At the r2SCAN with HSE06 band edges level, chlorine on the oxygen site in Rb2Cd(SeO3)2 (R-3m, No. 166) shows a (+/0) thermodynamic transition level above the valence band edge of 2.47 eV, a (+/0) thermodynamic transition level below the conduction band edge of 2.98 eV, a (0/−) thermodynamic transition level above the valence band edge of 3.64 eV and a (0/−) thermodynamic transition level below the conduction band edge of 1.81 eV. At the hybrid DFT (HSE06) level, nitrogen on the oxygen site in ordered Hf0.5Ti0.5O2 (I41/a, No. 88) (remark: further charges may be stable) shows a (3+/2+) thermodynamic transition level above the valence band edge of 1.74 eV, a (3+/2+) thermodynamic transition level below the conduction band edge of 3.22 eV, a (2+/+) thermodynamic transition level above the valence band edge of 1.85 eV, a (2+/+) thermodynamic transition level below the conduction band edge of 3.12 eV, a (+/−) thermodynamic transition level above the valence band edge of 1.91 eV and a (+/−) thermodynamic transition level below the conduction band edge of 3.06 eV. At the DD-RSH-CAM level, sulfur on the oxygen site in BaZnTe2O7 (Ama2, No. 40) (multiplicity 8, Wyckoff letter c, fractional position 0.01, 0.14, 0.69) shows a (2+/0) thermodynamic transition level above the valence band edge of 2.25 eV and a (2+/0) thermodynamic transition level below the conduction band edge of 2.94 eV. According to r2SCAN with HSE06 band edges, nitrogen on the oxygen site in K2Si2O5 (Cc, No. 9) (site 4a: 0.18 0.17 0.32) (remark: further charges may be stable) has a (0/−) thermodynamic transition level above the valence band edge of 2.44 eV and a (0/−) thermodynamic transition level below the conduction band edge of 3.73 eV. According to hybrid DFT (HSE06), interstitial hydrogen in niocalite (Ca7NbSi4O17F) has a (+/−) thermodynamic transition level above the valence band edge of 4.07 eV and a (+/−) thermodynamic transition level below the conduction band edge of 1.51 eV. At the DD-RSH-CAM level, interstitial H in InGaN2 (Pmc21) shows a (+/0) thermodynamic transition level above the valence band edge of 1.71 eV and a (+/0) thermodynamic transition level below the conduction band edge of 0.01 eV. According to hybrid DFT (HSE06), interstitial hydrogen in ZnAlSbTe (R3m, No. 160) has a (+/−) thermodynamic transition level above the valence band edge of 0.95 eV and a (+/−) thermodynamic transition level below the conduction band edge of 1.10 eV. According to DD-RSH-CAM, F vacancy in C6H2PO2F5 (P21) (site 2a at 0.21 0.46 0.24) has a (0/−) thermodynamic transition level above the valence band edge of 4.66 eV and a (0/−) thermodynamic transition level below the conduction band edge of 2.71 eV.